| Crystal | Symmetry | Functional | K$_{0}$ [GPa] | experiment |
|---|---|---|---|---|
| cubic cesium iodide | Fm$\bar{3}$m | PET-OMAD-S (machine-learned potential) | 9 | CsI (Pm-3m): bulk modulus = 12.6 GPa (adiabatic) |